Calculated properties

We ran r²SCAN shifted to the HSE06 gap on CaS (P63/mmc) and found that its onset of direct absorption at 1 per μm is 4.32 eV, its theoretical onset above band gap is 0.65 eV, its onset of direct absorption at 10 per μm is 4.55 eV, its direct absorption at 589 nm is 0.00 per μm and its efficiency of an ideal solar cell 0.5 μm thick by direct absorption is 0.0 %.

We ran r²SCAN + spin-orbit coupling on holes in TbAuGe (P63mc) (remark: The undoped crystal's own electrons and holes change the coefficient by 10 μV/K or more up to 10²⁰ per cm³ at 300 K, up to 10²⁰ at 600 K and up to 10²⁰ at 900 K, and the second set's often at heavier doping and lower temperature too. Those values, of which some even have their sign reversed, hang on the overlap, and on giving electrons and holes the same relaxation time. r2SCAN can close a real gap. In the DFT code and without spin-orbit coupling, HSE06 gives these bands no gap) and found that its Seebeck coefficient at 300 K (doping 1e+18 per cm³) is -32 μV/K, its Seebeck coefficient at 300 K (doping 1e+19 per cm³) is -31 μV/K, its Seebeck coefficient at 300 K (doping 1e+20 per cm³) is -14 μV/K and its Seebeck coefficient at 300 K (doping 1e+21 per cm³) is 15 μV/K.